Calculations on Mg4Cu4SnSb3 in P-43m with PET-OMAD-S (machine-learned potential) yield an α_V/3 (300 K) of 17.74 10⁻⁶/K, an overall Grueneisen parameter (T = 300 K) of 1.810, an isobaric heat capacity at 300 K of 291.7 J/(mol K) and a S_298.15 of 408.7 J/(mol K). Measurements on Tl (P63/mmc) find a cohesive energy of 181 kJ/mol (sublimation enthalpy), a Sommerfeld coefficient of 1.47 mJ/(mol K²) (α, A3) and a density of 11.7 g/cm³ (single crystal, 298 K, X-ray diffraction). With r2SCAN, we obtain for hcp Tl an E_hull of 0.0 meV/atom, an E_coh per atom of 2.08 eV per atom, a DOS at E_F of 0.41 per eV per atom, an unenhanced Sommerfeld coefficient γ of 0.96 mJ/(mol K²) and a crystal density of 11.28 g/cm³. Calculations on ScPtP in Pnma with r2SCAN yield an E_hull of 0.0 meV/atom, an E_coh per atom of 5.72 eV per atom, a DOS at E_F of 0.05 per eV per atom, an unenhanced Sommerfeld coefficient γ of 0.39 mJ/(mol K²), a crystal density of 9.50 g/cm³ and a formation energy per atom including spin-orbit coupling of -1.337 eV per atom. Calculations on ZrNiAuAl in P3̄m1 with PBEsol+DMFT yield a Sommerfeld coefficient of 5.820 mJ/(mol K²).